Simulation summary

Formula	Space group	System	Theory	Remark	Result
HfP2O6F2	P-3m1	electrons	r2SCAN+SOC	-	maximum power factor divided by relaxation time at 300 K 8.3 ×10¹⁰ W/(m K² s); maximum power factor divided by relaxation time at 600 K 17 ×10¹⁰ W/(m K² s); maximum power factor divided by relaxation time at 900 K 24 ×10¹⁰ W/(m K² s)
orthorhombic SrAu<sub>2</sub>GeSe<sub>4</sub>	I222, no. 23	holes in the valence band	r2SCAN+SOC	The undoped crystal's own electrons and holes change the coefficient by 10 μV/K or more up to 10¹⁸ per cm³ at 900 K, and the second set's often at heavier doping and lower temperature too. Those values hang on the gap, and on giving electrons and holes the same relaxation time. r2SCAN usually makes a gap too narrow. HSE06 gives these bands a gap of 1.11 eV	maximum power factor divided by relaxation time at 300 K 4.0 ×10¹⁰ W/(m K² s); maximum power factor divided by relaxation time at 600 K 10 ×10¹⁰ W/(m K² s); maximum power factor divided by relaxation time at 900 K 16 ×10¹⁰ W/(m K² s)
KErS2	R-3m	holes	r2SCAN+SOC	-	maximum S²σ/τ at 300 K for abs(S) ≥ 100 μV/K 8.0 ×10¹⁰ W/(m K² s)
trigonal Ag<sub>2</sub>Sc<sub>2</sub>ZrS<sub>6</sub>	P-31m, no. 162	n-type conduction	HSE06+SOC	-	maximum power factor divided by relaxation time at 300 K 14 ×10¹⁰ W/(m K² s); maximum power factor divided by relaxation time at 600 K 36 ×10¹⁰ W/(m K² s); maximum power factor divided by relaxation time at 900 K 59 ×10¹⁰ W/(m K² s)